Computed values

[DFT-r2SCAN] MoReIr2 in Pmm2: magnetization M = 0.00 μB/atom
[DFT-r2SCAN] Ca2 Pt3 Sm3 in P6₃/mcm, #193, (11-22) slab: surface energy = 0.79 J m-2
[DFT-r2SCAN] ordered CuInTe₀.₅S₁.₅ in C2, #5: bulk modulus = 66 GPa
[DFT-HSE06] rhombohedral BaTiO₃, +1.5% [11-20] uniaxial strain, lateral dimensions fixed: calculated band gap Eg = 3.85 eV; vs experimental value: unstrained BaTiO3 (P4mm): band gap = 3.05 eV (approximate value)
[r2SCAN with HSE06 band edges] Cu1 In1 S3 Sr1 in P2₁/m, #11, copper on the indium site (Cu(In)), in the growth regime where the defect forms most readily (remark: further charges may be stable): defect formation energy at the valence band maximum (q = -2) = 2.05 eV, defect formation energy at the valence band maximum (q = -4) = 6.20 eV
[r2SCAN with spin–orbit coupling] La3AgSnS7 in P63, electrons: maximum S²σ/τ at 300 K = 18 ×10¹⁰ W/(m K² s), maximum S²σ/τ at 600 K = 23 ×10¹⁰ W/(m K² s), maximum S²σ/τ at 900 K = 24 ×10¹⁰ W/(m K² s)
[r2SCAN shifted to the HSE06 gap] PuGeF6 in Fm-3m: long-wavelength refractive index = 1.66, high-frequency dielectric constant ε∞ = 2.76, RI at 589 nm = 1.76, Vd = 6.4, threshold energy for direct absorption of 1 per micrometer = 2.80 eV, calculated energy difference ΔE (absorption onset minus band gap) = 0.12 eV
[r2SCAN+rVV10] Au1 I1 in Cmme, #67: hole DOS effective mass = 0.46 m0, effective density of states in the valence band at 300 K = 7.8e+18 cm⁻³, energy separation ΔE to the next valence band = 0.67 eV
[r2SCAN+rVV10 shifted to the HSE06 gap] KPdPaTe3 in Cmcm: refractive index along the a axis at 589 nm = 3.64, refractive index n along [010] at λ = 589 nm = 3.17, refractive index along the c axis at 589 nm = 3.84
[r2SCAN+rVV10] ScTiSb in P4/nmm: mean formation energy of a set of vacancies = 1.95 eV
[DFT-r2SCAN] Au1 Ge1 N2 Ti4 in P-6m2, #187: reflectivity at 450 nm = 52 %, reflectivity at 550 nm = 56 %, reflectivity at 633 nm = 51 %, reflectivity at 650 nm = 52 %
[r2SCAN+rVV10] Cm₂Br₃ in C2/m, #12: separation of the two highest valence bands in the VBM spin channel = 0.21 eV
[r2SCAN with hybrid band edges] a-AlO₁.₀₉N₀.₂₇ on single-layer WSe₂ (remark: a learned potential made the glass; this method failed its lab check): conduction-band offset ΔEc (insulator minus the semiconductor) = 1.09 eV, valence-band offset ΔEv (barrier for holes from the semiconductor into the insulator) = 3.073 eV
[DFT-HSE06] H2 K4 Se4 in C2/m, #12: calculated minimum direct energy gap = 2.54 eV, bandgap calculated with spin–orbit coupling (SOC) = 2.31 eV
[r2SCAN+rVV10] NaMg2In2Cl7 in C2/m: energy separation ΔE to the next valence band = 0.12 eV
[DFT-HSE06] Cu1 Ge1 Sr1 in P-6m2, #187 (remark: doubtful): density of electronic states g(E) within roughly 0.4 eV on either side of the Fermi level = 0.424 states/eV per atom
[r2SCAN+rVV10] As2 O6 Sr1 in P6₃/mcm, #193: lattice contribution to the thermal conductivity at 300 K, maximized over direction (Boltzmann equation, r2SCAN functional) = 19.21 W m⁻¹ K⁻¹
[DFT-r2SCAN] Fe1 O12 Pu3 Tl2 in C2/m, #12: absolute value of the spin moment μS at the Fe site (SOC included) = 3.69 Bohr magnetons, total spin moment M_spin with spin–orbit coupling (SOC) = 9.69 μB per formula unit
[r2SCAN+rVV10] ordered Ga₀.₅Al₀.₅Sb in I-42d, #122: average volume per atom = 28.8 A^3/atom
[r2SCAN+rVV10] chalcopyrite CdGeAs2 in I-42d, (001) surface, ending in half a plane of As over CdGe, from the bulk band edges: E_vac − E_VBM = 5.06 eV
[DFT-r2SCAN] crystalline Nb3W on amorphous HfO2 with 7 O/nm² between them (remark: a learned potential made the glass): work function of the separated electrode = 5.328 eV, unrelaxed work of separation = 3.296 J m-2
[DFT-HSE06] B1 Ru1 in Immm, #71, (1 0 0) slab, 4.3 Å thick film (remark: doubtful: it includes the strain energy of another functional's geometry): surface energy = 2.81 J m-2
[r2SCAN+rVV10] Ag1 Cs1 Hg1 Se2 in Cmme, #67: per-atom electron population of the occupied Cs(5p) states = 6.0, band center ε_5p − E_VBM of occupied Cs states = -8.51 eV, per-atom electron population of the occupied Ag(4d) states = 9.8, band center ε_4d − E_VBM of occupied Ag states = -3.57 eV, per-atom electron population of the occupied Hg(5d) states = 10, band center ε_5d − E_VBM of occupied Hg states = -6.57 eV
[DFT-PBEsol] La2Ni2Ga in P4/mbm, Co substituting for Ni, 1 in 12: substitutional energy = 0.55 eV